PBEsol run on orthorhombic intermetallic Mn₂CoPd₆ (Fmmm, no. 69) (remark: another spin order may be lower) finished: magnetic moment = 10.80 μB/formula unit
r2SCAN+rVV10 run on tetragonal Y₂SnSbTe₂ (P4̄m2, no. 115) finished: magnetic moment = 0.00 μB per formula unit
PBEsol run on orthorhombic HFeSe₂ (Pnnm, no. 58) (remark: another spin order may be lower) finished: magnetic moment = 0.83 μB/formula unit
r2SCAN+U run on rhombohedral magnesium vanadium rhenium oxide (MgVReO₇) (R3, no. 146) finished: magnetic moment = 0.00 μB/formula unit
r²SCAN run on tetragonal LaTcAsO (P4/nmm, no. 129) finished: total magnetic moment = 0.9 μB per formula unit
HSE06 run on InMnVBr6 (P312) (remark: another spin order may be lower) finished: net magnetic moment = 7.03 μB/formula unit
r²SCAN run on orthorhombic titanium platinum boride (Ti₈Pt₃B₆) (Cmmm, no. 65) finished: magnetic moment per formula unit = 0.00 μB
r2SCAN+rVV10 run on La2C2Te (C2/c) finished: net moment = 0.00 μB/formula unit
PBE run on jadeite (NaAlSi₂O₆) finished: net magnetic moment = 0.00 μB/formula unit
r²SCAN run on Na2Ag2CuCl6 (C2/m) finished: total magnetic moment per formula unit = 0.00 μB
PBEsol run on γ-Nb4N3 (I4/mmm) finished: magnetic moment = 0.00 μB/formula unit
r²SCAN run on TbCu2In (Fm-3m) (remark: 4f moments left out) finished: total spin moment per formula unit = 0.00 μB
r2SCAN+rVV10 run on rhombohedral IrSF (R3̄, no. 148) finished: net magnetic moment per f.u. = 0.00 μB
PBE+U run on trigonal Sr₃Fe₂TeO₉ (P3̄m1, no. 164) finished: total spin moment = 0.00 μB/formula unit
TM run on cubic intermetallic MnPd₂Li (Fm3̄m, no. 225) finished: total magnetic moment = 4.50 μB per formula unit
r²SCAN run on monoclinic intermetallic Re₂Ni₂Ir (P2₁/m, no. 11) finished: total spin moment per formula unit = 0.00 μB